Simulation summary

Task: estimate the r²SCAN+U result for Vac_Ba^{0} in tetragonal Ba2VSi2O8 [No. 100] (Ba-rich).
Answer: net moment change 0.0 μ_B

Q: What does r²SCAN+U give for a neutral O vacancy in CrVO4-type TiPO4 [Cmcm] (site 8f at 0 0.24 0.05, O-rich)?
A: The net moment change is 0.0 μ_B.